DFT results

Formula	Symmetry	Functional	Result
Fe₄Co₅	I4/mmm, No. 139	r2SCAN + SOC	magnetic anisotropy constant 0.49 MJ/m³; magnetic anisotropy energy 0.035 meV per magnetic atom; magnetic anisotropy field 0.52 T; magnetic hardness parameter 0.33; bound on the energy product 772 kJ/m³; spin magnetisation 2.38 T
Hf₂NiPt₉	P4/mmm, No. 123	r2SCAN + SOC	magnetic anisotropy constant 0.12 MJ/m³; magnetic anisotropy energy 0.14 meV per magnetic atom
Zn2AlCr3Se8	R-3m	r2SCAN + SOC	magnetic anisotropy constant -0.089 MJ/m³; magnetic anisotropy energy -0.054 meV per magnetic atom